Computed values

MS-PBEl predicts that Ag3Au2 (space group #166) has a cell volume V (hexagonal axes, 15 atoms) of 255.6 Å³.

r²SCAN predicts that AuPd11Ac4 (space group #139) has a cell volume V (32 atoms) of 637.4 Å³.

MACE-MPA-0 (machine-learned potential) predicts that CuIrO4 (space group #65) has a cell volume V of 130.5 Å³ and a number of atoms in the cell of 12.

r²SCAN predicts that A15 V3Sn (space group Pm-3n) has a cell volume V of 120.2 Å³ and a number of formula units Z of 2.

PET-OMAD-S (machine-learned potential) predicts that Sn3Ge2 (space group #44) has a cell volume V of 591.6 Å³, a number of formula units Z of 4 and a volume per atom of 29.58 Å³.

r²SCAN predicts that Cd3HgZn4Se8 (space group R3m) has a cell volume V (hexagonal axes) of 1239 Å³ and a number of formula units Z of 3.

r2SCAN+SOC predicts that ZnCuLaMg (space group #44) has a cell volume V of 168.6 Å³ and a number of formula units Z of 2.

r2SCAN+rVV10 predicts that NiCo3S4 (space group R3m) has a cell volume V (hexagonal axes, Z = 3) of 352.3 Å³.

r²SCAN predicts that Hg3SSe2 (space group #15) has a cell volume V (24 atoms) of 670.9 Å³ and a volume per atom of 27.96 Å³.

GFN1-xTB (tight binding) predicts that α-titanium (space group #194) has a cell volume V (2 atoms) of 36.59 Å³.

r²SCAN gives Nb5TaSe8 (space group #6) a cell volume V of 307.7 Å³ and a number of atoms in the cell of 14.

r²SCAN gives PtNi2SrO6 (space group #5) a cell volume V of 261.4 Å³ and a number of atoms in the cell of 20.

GGA-PBEsol gives TaTiO4 (space group #14) a cell volume V (12 atoms) of 133.4 Å³.

r²SCAN gives Au3CuLa2 (space group #44) a cell volume V (Z = 2) of 282.2 Å³.

HSE06 predicts that LBO (LiB3O5) (space group Pna21) has a cell volume V (36 atoms) of 321.5 Å³.

r2SCAN+rVV10 gives SrAl (space group P63/mmc) a cell volume V of 294.2 Å³ and a number of formula units Z of 4.

HSEsol predicts that AlV2N (space group #194) has a cell volume V (Z = 2) of 88.59 Å³ and a volume per atom of 11.07 Å³.

r2SCANh predicts that Hg2GeSe4 (space group #82) has a cell volume V of 378.8 Å³ and a number of formula units Z of 2.

MACE-MPA-0+D3(BJ) (machine-learned potential) predicts that W2S3Te (space group #44) has a cell volume V of 470.1 Å³ and a number of atoms in the cell of 24.

r²SCAN gives tetragonal Ni2BaP4 a cell volume V (14 atoms) of 245.6 Å³.

r²SCAN predicts that NiMoTi2 (space group #65) has a cell volume V of 116.7 Å³ and a number of formula units Z of 2.

r²SCAN predicts that GaNb3 (space group #123) has a cell volume V of 276.0 Å³ and a number of formula units Z of 4.

MACE-MPA-0 (machine-learned potential) predicts that Mg2Cd3Hg3Se2Te6 (space group P1) has a cell volume V of 556.2 Å³, a number of formula units Z of 1 and a volume per atom of 34.76 Å³.

MACE-MPA-0 (machine-learned potential) predicts that TaZrCSi (space group #160) has a cell volume V (hexagonal axes, 12 atoms) of 180.3 Å³.